Simulation summary

NaHoO2 (R-3m) / DFT-PBEsol / conventional cell volume (hexagonal axes): 162.4 Å³ / number of formula units Z: 3 / volume per atom: 13.53 Å³
AgCuS (silver copper sulfide) (Cmcm) / DFT-r2SCAN / unit cell volume (Z = 4): 219.9 Å³
TiOF (P4/mmm) / rev-vdW-DF2 / volume of the conventional unit cell: 32.25 Å³ / number of atoms in the cell: 3
Ba-I / DFT (LDA) / conventional cell volume: 107.6 Å³ / number of atoms in the cell: 2
Sc$_4$Si$_7$ (scandium silicide) (P-6m2) / DFT-PBEsol / cell volume: 181.1 Å³ / number of atoms in the cell: 11 / volume per atom: 16.46 Å³
intermetallic BaMgIn$_2$Ga$_2$ (P-3m1) / DFT-r2SCAN / conventional cell volume (6 atoms): 156.9 Å³
SnSb4Se8 (F-43m) / r²SCAN+rVV10 / unit-cell volume: 1595 Å³ / number of atoms in the cell: 52
UPS (P4/nmm) / PET-OMat-S (machine-learned potential) / conventional cell volume (6 atoms): 111.5 Å³ / volume per atom: 18.58 Å³
Al7N2P5 (I-4m2) / DFT-r2SCAN / unit-cell volume (Z = 2): 475.2 Å³
Sr$_2$NiTeO$_6$ (I4/m) / PET-OMat-S (machine-learned potential) (remark: not the ground state) / conventional cell volume (20 atoms): 256.9 Å³
ThAgPO (P4/nmm) / DFT-r2SCAN / conventional cell volume (8 atoms): 139.6 Å³
GaAsO3 (R3m) / TM (remark: doubtful: the cell isn't fully relaxed) / volume of the unit cell (hexagonal axes): 186.7 Å³ / number of atoms in the cell: 15
intermetallic YAu$_2$Sn (Fm-3m) / PET-OMAD-S (machine-learned potential) / volume of the unit cell (16 atoms): 332.1 Å³
W$_2$GaSi$_3$ (tungsten gallium silicide) (P4mm) / DFT-r2SCAN / conventional cell volume: 83.16 Å³ / number of formula units Z: 1 / volume per atom: 13.86 Å³
InGaS$_2$Se (Cm) / DFT (LDA) / unit cell volume (10 atoms): 235.7 Å³
ordered PbHf$_{0.25}$Zr$_{0.75}$O$_3$ (I4mm) / SevenNet-0 (machine-learned potential) / volume of the unit cell: 602.1 Å³ / number of atoms in the cell: 40
Ca2AsI (R-3m) / HSEsol / unit cell volume (hexagonal axes): 361.8 Å³ / number of formula units Z: 3 / volume per atom: 30.15 Å³
intermetallic CuAg$_3$ (P6$_3$/mmc) / optB88-vdW / unit cell volume (Z = 2): 131.6 Å³
Ge3As4 (P-43m) / PET-OMat-S (machine-learned potential) / unit cell volume (Z = 1): 169.2 Å³ / volume per atom: 24.17 Å³
Mg$_4$CdSe$_5$ (magnesium cadmium selenide) (Cmc2$_1$) / DFT-r2SCAN / unit cell volume: 1072 Å³ / number of formula units Z: 4
MgHg$_6$Se$_5$Te$_2$ (R3m) / DFT-PBEsol / unit cell volume (hexagonal axes): 1266 Å³ / number of formula units Z: 3
SiSTe (P2$_1$/c) / DFT (LDA) / unit-cell volume (Z = 4): 321.4 Å³
PaOS (P4/nmm) / DFT-r2SCAN / unit cell volume: 99.12 Å³ / number of formula units Z: 2
LaLiOSe (P4/nmm) / MS1 / unit cell volume: 151.4 Å³ / number of formula units Z: 2
intermetallic Hf$_3$Co$_8$Ga (R3m) / DFT-r2SCAN / volume of the unit cell (hexagonal axes, Z = 3): 476.6 Å³ / volume per atom: 13.24 Å³
LaCuSb$_2$O$_7$Cl (P4/mmm) / SevenNet-l3i5 (machine-learned potential) / unit-cell volume: 181.8 Å³ / number of atoms in the cell: 12
Y$_2$Ge$_2$SCl (P4/nmm) / r²SCAN+rVV10 / unit cell volume (12 atoms): 248.6 Å³
intermetallic PtAg (P4/nmm) / EAM (force field) / conventional cell volume (4 atoms): 63.03 Å³
intermetallic Mo$_2$VRh (P4/mmm) / rSCAN / volume of the unit cell (Z = 1): 58.26 Å³
Ca2Cu2PAs (P-6m2) / rSCAN / volume of the conventional unit cell (6 atoms): 114.8 Å³
intermetallic Ta$_5$Cr$_2$ (C2/m) / DFT-PBEsol / cell volume V: 221.7 Å³ / number of atoms in the cell: 14
Li$_2$ZnWO$_5$ (lithium zinc tungsten oxide) (P4/nmm) / DFT-r2SCAN / unit cell volume: 206.1 Å³ / number of atoms in the cell: 18